First-principles data

r2SCAN meta-GGA predicts that Ti<sub>3</sub>CoAl<sub>2</sub>C (Fd-3m) has an energy above the hull (EAH) of 16 meV per atom, an energy of cohesion of 5.47 eV atom⁻¹, an electronic DOS g(E<sub>F</sub>) of 0.97 per eV per atom, a bare electronic specific heat coefficient γ of 15.96 mJ/(mol K²) and a theoretical density of 4.84 g cm⁻³.
r2SCAN meta-GGA predicts that Ba<sub>2</sub>PdAu<sub>7</sub> (P-4m2) has an energy above the hull (EAH) of 65 meV per atom, an energy of cohesion of 3.72 eV atom⁻¹, an electronic DOS g(E<sub>F</sub>) of 0.19 per eV per atom, a bare electronic specific heat coefficient γ of 4.6 mJ/(mol K²), a theoretical density of 12.37 g cm⁻³ and a formation energy with SOC of -0.502 eV atom⁻¹.
r2SCAN meta-GGA predicts that Pd<sub>6</sub>Au<sub>3</sub>Sb (P2<sub>1</sub>/m) has an energy above the hull (EAH) of 14 meV per atom, an energy of cohesion of 3.97 eV atom⁻¹, an electronic DOS g(E<sub>F</sub>) of 0.34 per eV per atom, a bare electronic specific heat coefficient γ of 8.1 mJ/(mol K²), a theoretical density of 13.74 g cm⁻³ and a formation energy with SOC of -0.226 eV atom⁻¹.
r2SCAN meta-GGA gives NiGa<sub>2</sub> (Fm-3m) an energy above the hull (EAH) of 47 meV per atom, an energy of cohesion of 3.76 eV atom⁻¹, an electronic DOS g(E<sub>F</sub>) of 0.39 per eV per atom, a bare electronic specific heat coefficient γ of 2.76 mJ/(mol K²) and a theoretical density of 7.39 g cm⁻³.
r2SCAN meta-GGA gives V<sub>4</sub>Fe<sub>2</sub>N (Fd-3m) an energy above the hull (EAH) of 55 meV per atom, an energy of cohesion of 5.16 eV atom⁻¹, an electronic DOS g(E<sub>F</sub>) of 0.59 per eV per atom, a bare electronic specific heat coefficient γ of 9.73 mJ/(mol K²) and a theoretical density of 6.82 g cm⁻³.
r2SCAN meta-GGA gives TiMn<sub>2</sub>Fe (F-43m) an energy above the hull (EAH) of 92 meV per atom, an energy of cohesion of 3.98 eV atom⁻¹, an electronic DOS g(E<sub>F</sub>) of 0.14 per eV per atom, a bare electronic specific heat coefficient γ of 1.36 mJ/(mol K²) and a theoretical density of 6.78 g cm⁻³.
r2SCAN meta-GGA predicts that NiAs-type CrTe (P63/mmc) has an energy above the hull (EAH) of 30 meV per atom, an energy of cohesion of 3.25 eV atom⁻¹, an electronic DOS g(E<sub>F</sub>) of 0.38 per eV per atom, a bare electronic specific heat coefficient γ of 1.76 mJ/(mol K²), a theoretical density of 6.28 g cm⁻³ and a formation energy with SOC of -0.365 eV atom⁻¹.
r2SCAN meta-GGA predicts that Rb<sub>4</sub>Cu<sub>3</sub>HgF<sub>12</sub> (Im-3m) has an energy above the hull (EAH) of 29 meV per atom, an energy of cohesion of 3.58 eV atom⁻¹, an electronic DOS g(E<sub>F</sub>) of 0.17 per eV per atom, a bare electronic specific heat coefficient γ of 8.0 mJ/(mol K²), a theoretical density of 5.43 g cm⁻³ and a formation energy with SOC of -2.297 eV atom⁻¹.
r2SCAN meta-GGA predicts that SrCo<sub>4</sub>Zn<sub>8</sub> (I4/mmm) has an energy above the hull (EAH) of 79 meV per atom, an energy of cohesion of 2.58 eV atom⁻¹, an electronic DOS g(E<sub>F</sub>) of 0.32 per eV per atom, a bare electronic specific heat coefficient γ of 9.9 mJ/(mol K²) and a theoretical density of 7.43 g cm⁻³.
r2SCAN meta-GGA gives Ti<sub>2</sub>WCu (P4/mmm) an energy above the hull (EAH) of 62 meV per atom, an energy of cohesion of 5.36 eV atom⁻¹, an electronic DOS g(E<sub>F</sub>) of 0.94 per eV per atom, a bare electronic specific heat coefficient γ of 8.84 mJ/(mol K²), a theoretical density of 9.39 g cm⁻³ and a formation energy with SOC of -0.039 eV atom⁻¹.
r2SCAN meta-GGA gives Ba7Pt5 (C2/m) an energy above the hull (EAH) of 35 meV per atom, an energy of cohesion of 4.33 eV atom⁻¹, an electronic DOS g(E<sub>F</sub>) of 0.49 per eV per atom, a bare electronic specific heat coefficient γ of 13.9 mJ/(mol K²), a theoretical density of 7.55 g cm⁻³ and a formation energy with SOC of -0.707 eV atom⁻¹.
r2SCAN meta-GGA predicts that Zr2NbIr (P4/mmm) has an energy above the hull (EAH) of 125 meV per atom, an energy of cohesion of 6.68 eV atom⁻¹, an electronic DOS g(E<sub>F</sub>) of 1.17 per eV per atom, a bare electronic specific heat coefficient γ of 11.08 mJ/(mol K²), a theoretical density of 10.44 g cm⁻³ and a formation energy with SOC of -0.449 eV atom⁻¹.
r2SCAN meta-GGA gives La<sub>2</sub>ScPt<sub>4</sub>Ga<sub>3</sub> (P-4m2) an energy above the hull (EAH) of 40 meV per atom, an energy of cohesion of 5.42 eV atom⁻¹, an electronic DOS g(E<sub>F</sub>) of 0.61 per eV per atom, a bare electronic specific heat coefficient γ of 14.4 mJ/(mol K²), a theoretical density of 10.86 g cm⁻³ and a formation energy with SOC of -1.095 eV atom⁻¹.
r2SCAN meta-GGA gives SrPd4Si2 (P42/mnm) an energy above the hull (EAH) of 45 meV per atom, an energy of cohesion of 4.64 eV atom⁻¹, an electronic DOS g(E<sub>F</sub>) of 0.52 per eV per atom, a bare electronic specific heat coefficient γ of 8.54 mJ/(mol K²) and a theoretical density of 7.96 g cm⁻³.
r2SCAN meta-GGA predicts that Sr<sub>2</sub>PdAg<sub>3</sub>In<sub>4</sub> (P-4m2) has an energy above the hull (EAH) of 53 meV per atom, an energy of cohesion of 3.00 eV atom⁻¹, an electronic DOS g(E<sub>F</sub>) of 0.51 per eV per atom, a bare electronic specific heat coefficient γ of 12.0 mJ/(mol K²) and a theoretical density of 7.06 g cm⁻³.
r2SCAN meta-GGA predicts that MgFePd<sub>14</sub> (P4/mmm) has an energy above the hull (EAH) of 16 meV per atom, an energy of cohesion of 4.16 eV atom⁻¹, an electronic DOS g(E<sub>F</sub>) of 0.95 per eV per atom, a bare electronic specific heat coefficient γ of 35.7 mJ/(mol K²) and a theoretical density of 10.98 g cm⁻³.